First-principles data

formula	space group	functional	bare conduction-electron plasma energy Ep [eV]	minimum unscreened plasma energy over polarizations [eV]	energy of the lowest-lying plasmon [eV]	plasmonic quality factor −ε1/ε2 at 633 nm	solar-weighted absorptance of an optically thick sample [%]	luminous transmittance of a 10 nm thick film [%]
CaRh2As2	P4/nmm	r2SCAN	3.72	1.88	12.02	0.51	42	38
Ca2InMg3	R-3m, No. 166	r2SCAN	4.85	4.46	10.65	1.3	26	42